compound, space group, method, result
Re2P, "Pnma, orthorhombic", vdW-DF2, unit cell volume (12 atoms) 179.5 Å³
BaZnOS (barium zinc oxysulfide), "P63mc, hexagonal", PBEsol, conventional cell volume (Z = 2) 166.7 Å³; volume per atom 20.84 Å³
SnCd2F6, I4/mmm, SevenNet-l3i5 (machine-learned potential), conventional cell volume (Z = 2) 264.4 Å³
Zr2TiNi4Ge4, "Immm, orthorhombic", r2SCAN, cell volume (Z = 2) 321.1 Å³; volume per atom 14.60 Å³
In3Se, Imm2, HSEsol, volume of the unit cell 207.9 Å³; number of formula units Z 2
BiInP2, "R3m, rhombohedral", PBEsol, unit cell volume (hexagonal axes) 266.4 Å³; number of atoms in the cell 12
GdPdAl2, "Cmcm, orthorhombic", r2SCAN, volume of the conventional unit cell (Z = 4) 307.4 Å³
C14H16CoN6O4S2, "P-1, triclinic", r2SCAN+rVV10, unit cell volume 442.9 Å³; number of formula units Z 1; volume per atom 10.30 Å³
MgGaAt5, "C2/m, monoclinic", r2SCAN+rVV10, unit-cell volume (84 atoms) 3426 Å³; volume per atom 40.79 Å³
Zn2InGaAs2Te2, "Pm, monoclinic", r2SCAN+rVV10, cell volume V (8 atoms) 212.9 Å³
LaY2CoNiZnSi5S, Pmmn, r2SCAN, conventional cell volume 417.1 Å³; number of formula units Z 2
ZnInPTe, "R3m, rhombohedral", HISS, "volume of the unit cell (hexagonal axes, 12 atoms) 320.8 Å³"
AgBi3S6, "P-1, triclinic", r2SCAN, cell volume V 248.1 Å³; number of formula units Z 1; volume per atom 24.81 Å³
Ta2Ni5, "Ibam, orthorhombic", PBEsol, unit cell volume (28 atoms) 345.3 Å³
chalcopyrite copper thiogallate, -, r2SCAN, unit cell volume 297.4 Å³; number of atoms in the cell 16; volume per atom 18.59 Å³
Ta4MoC4, "I4/m, tetragonal", r2SCAN+rVV10, unit cell volume 212.8 Å³; number of formula units Z 2; volume per atom 11.82 Å³